When Cu₆Te₃S [P222, No. 16] is calculated with r2SCAN+rVV10, the magnetic moment is 0.00 μB/formula unit.
When BaSrRu2O6 [Imm2] is calculated with DFT (PBE) (remark: another spin order may be lower), the total magnetic moment per formula unit is 3.81 μB.